DFT results

Na$_{2}$PbHfCl$_{8}$ (P2/m) by r2SCAN+rVV10 → volume of the conventional unit cell 325.2 Å³, number of atoms in the cell 12, volume per atom 27.10 Å³
LaY$_{5}$Sb$_{3}$As$_{3}$ (Cm) by PET-OMAD-S (machine-learned potential) → cell volume V (Z = 2) 648.5 Å³
La2AsBi (C2/m) by SevenNet-l3i5 (machine-learned potential) → unit-cell volume 267.0 Å³, number of atoms in the cell 8
VMnCoNi (Pmmm) by SevenNet-0 (machine-learned potential) (remark: doubtful: it relaxed to a cell whose proportions differ from the given one's by over 8%) → unit cell volume (Z = 1) 46.10 Å³
O'3-NaNiO$_{2}$ (C2/m) by BEEF-vdW → unit cell volume (Z = 2) 83.36 Å³
Bi2LaFeO6 (R3) by PBE → unit cell volume (hexagonal axes) 464.4 Å³, number of formula units Z 3, volume per atom 15.48 Å³
MgMn$_{2}$O$_{3}$ (C2/m) by PET-OMat-S (machine-learned potential) (remark: doubtful) → unit cell volume (12 atoms) 131.0 Å³
NbAlC (P4/nmm) by PBEsol → cell volume 78.28 Å³, number of atoms in the cell 6
BaLaZn$_{2}$Si$_{2}$ (P-3m1) by r2SCAN → unit cell volume 147.8 Å³, number of atoms in the cell 6
Ti$_{6}$Mn$_{3}$Tl$_{2}$In (Cmmm) by r2SCAN → conventional cell volume (24 atoms) 388.9 Å³
ZnInAsSe (Pmn2$_{1}$) by r2SCAN → cell volume V (Z = 2) 204.9 Å³
LaSbSc2O6 (R32) by r2SCAN → unit cell volume (hexagonal axes) 393.7 Å³, number of atoms in the cell 30